Computed values

We ran MACE-MPA-0 (machine-learned potential) on ZrSiO4 (zirconium silicate) (space group P-3m1, trigonal) and found that its unit cell volume is 278.1 Å³, its number of formula units Z is 2 and its volume per atom is 23.17 Å³.
When Mn7Se8 (space group P-4m2, tetragonal) is calculated with r²SCAN, the unit cell volume (15 atoms) is 375.5 Å³.
When zinc-blende Si0.5Ge0.5 (space group F-43m, cubic) is calculated with GGA-PBE, the unit cell volume is 175.3 Å³ and the number of atoms in the cell is 8.
We ran r2SCAN+rVV10 on Ga4GeSb2S (space group I-42m, tetragonal) and found that its unit cell volume is 402.2 Å³ and its number of atoms in the cell is 16.
When Bi2LaO4Br (space group P4/mmm, tetragonal) is calculated with r2SCAN+D4, the unit cell volume is 146.5 Å³ and the number of formula units Z is 1.
When Li2CsSb (space group Amm2, orthorhombic) is calculated with LDA, the unit cell volume is 239.0 Å³ and the number of formula units Z is 2.
When W3V (space group Cmmm, orthorhombic) is calculated with r2SCAN+SOC, the unit cell volume (8 atoms) is 122.2 Å³ and the volume per atom is 15.27 Å³.
When hexagonal cesium cadmium bromide is calculated with GGA-PBE, the unit cell volume (Z = 2) is 373.5 Å³.
When Sn3Li2GeTe6 (space group C2/m, monoclinic) is calculated with r²SCAN, the unit cell volume (24 atoms) is 674.4 Å³.
When ZrNbCN (space group R3m, rhombohedral) is calculated with HSE06, the unit cell volume (hexagonal axes, Z = 3) is 138.4 Å³.
We ran r2SCAN+U+rVV10 on CoBi2O2F4 (space group I4/mmm, tetragonal) and found that its unit cell volume is 234.7 Å³ and its number of atoms in the cell is 18.
When AuMg3 (space group P63/mmc, hexagonal) is calculated with r²SCAN, the unit cell volume is 160.2 Å³ and the number of atoms in the cell is 8.
We ran EAM (force field) on Al5CuTaW (space group P4/mmm, tetragonal) and found that its unit cell volume (8 atoms) is 128.6 Å³.
When PbSbO2Br (space group Cmcm, orthorhombic) is calculated with r2SCANh, the unit cell volume (Z = 4) is 400.8 Å³.
We ran r²SCAN on ordered W0.5Mo1.5N3 (space group P-62m, hexagonal) and found that its unit cell volume (10 atoms) is 110.0 Å³.
We ran r²SCAN on Sm3Si2O6Cl5 (space group C2/m, monoclinic) and found that its unit cell volume (Z = 4) is 1306 Å³ and its volume per atom is 20.41 Å³.